According to PET-OMat-S (machine-learned potential), NiAu2Zn [Fm-3m] has a cell volume (Z = 4) of 241.5 Å³.

At the HSE06 level, Ag2SiS3 [Cmc21] shows a unit cell volume of 518.6 Å³, a number of formula units Z of 4 and a volume per atom of 21.61 Å³.

At the r2SCAN+U+rVV10 level, HgMnBr4 [R-3m] shows a volume of the unit cell (hexagonal axes) of 507.6 Å³, a number of formula units Z of 3 and a volume per atom of 28.20 Å³.

At the LDA level, PtGa2 [P4/mmm] shows a unit cell volume of 48.92 Å³ and a number of atoms in the cell of 3.

At the r2SCAN level, ZrRhSb [F-43m] shows a unit cell volume (Z = 4) of 250.0 Å³.

According to rev-vdW-DF2, In5GaSe6 [Cm] has a unit cell volume (24 atoms) of 696.2 Å³.

According to HSE06, La2PbTiO6 [R-3] has a conventional cell volume (hexagonal axes) of 449.0 Å³, a number of formula units Z of 3 and a volume per atom of 14.97 Å³.

At the r2SCAN level, ZrAuZn [I4mm] shows a unit cell volume (6 atoms) of 106.8 Å³.

At the mBEEF level, NbVInC [P-3m1] shows a volume of the conventional unit cell of 115.2 Å³ and a number of atoms in the cell of 8.

According to HSE06, CsRbCu4V2S8 [Pm] has a volume of the unit cell of 391.6 Å³ and a number of formula units Z of 1.

According to r2SCAN+rVV10, RbKAg2 [Cmcm] has a volume of the unit cell of 690.6 Å³ and a number of formula units Z of 4.

At the MACE-MPA-0 (machine-learned potential) level, MoIr2 [Pnma] shows a cell volume of 177.3 Å³ and a number of formula units Z of 4.

At the PBEsol level, Cd3HgSeTe3 [P3m1] shows a cell volume V of 262.5 Å³, a number of formula units Z of 1 and a volume per atom of 32.81 Å³.

At the r2SCAN level, WMo2N6 [P1] shows a volume of the conventional unit cell of 1037 Å³, a number of formula units Z of 8 and a volume per atom of 14.40 Å³.

At the HSE06 level, Sc2Co3In [P63/mmc] (remark: doubtful: it relaxed to a cell whose proportions differ from the given one's by over 8%) shows a volume of the conventional unit cell (12 atoms) of 203.3 Å³.

At the PET-MAD-S 1.6 (machine-learned potential) level, TiCoSi [Pnma] shows a conventional cell volume (12 atoms) of 153.5 Å³.

At the r2SCAN level, B2 MgAu shows a unit cell volume of 34.87 Å³ and a number of atoms in the cell of 2.

At the LDA level, In4GeSb2Te [I-42m] shows a volume of the conventional unit cell of 512.6 Å³, a number of formula units Z of 2 and a volume per atom of 32.04 Å³.

At the r2SCAN level, Sr3Sc2O6 [I4/mmm] shows a cell volume V (Z = 2) of 330.2 Å³.

At the r2SCAN level, KMgAlF6 [Imma] shows a conventional cell volume (36 atoms) of 488.5 Å³ and a volume per atom of 13.57 Å³.

According to r2SCAN, ZnAlNO [Pca21] has a volume of the conventional unit cell of 176.2 Å³, a number of atoms in the cell of 16 and a volume per atom of 11.01 Å³.

According to PBEsol, MgGa2SiO6 [R3] has a unit cell volume (hexagonal axes) of 277.4 Å³ and a number of atoms in the cell of 30.

According to PET-OMAD-S (machine-learned potential), Li7NbO6 [R3] has a conventional cell volume (hexagonal axes) of 384.3 Å³ and a number of formula units Z of 3.

According to Stillinger-Weber (force field), Zn7Se2Te5 [R3m] has a conventional cell volume (hexagonal axes, 42 atoms) of 1123 Å³.